Within r2SCAN+rVV10, BaMg$_4$Cd$_4$ intermetallic (I4/mmm) is found to have a cell volume V (Z = 2) of 452.2 Å³ and a volume per atom of 25.12 Å³. Within r2SCAN, Ba$_8$PdTe$_5$O$_{24}$ (P2$_1$/m) is found to have a unit-cell volume of 1151 Å³, a number of formula units Z of 2 and a volume per atom of 15.14 Å³.